Simulation summary

Calculations on TiV2Au (space group P42/mmc) with DFT-r2SCAN yield a partial DOS of Ti 3d states at EF per eV and Ti atom of 0.84, a partial DOS of V 3d states at EF per eV and V atom of 1.20 and a partial DOS of Au 5d states at EF per eV and Au atom of 0.14.